compound, space group, theory, result
rhombohedral Br₆LiNaSn₂, R3, r2SCAN+rVV10, cell volume (hexagonal axes) 918.6 Å³; number of atoms in the cell 30
PbHg2O2(SO4), P-1, DFT-r2SCAN, cell volume V (20 atoms) 317.6 Å³
TiO2, P3221, GFN1-xTB (tight binding), cell volume (9 atoms) 153.2 Å³
trigonal GaHRaSn, P3m1, r2SCAN+rVV10, conventional cell volume 101.1 Å³; number of formula units Z 1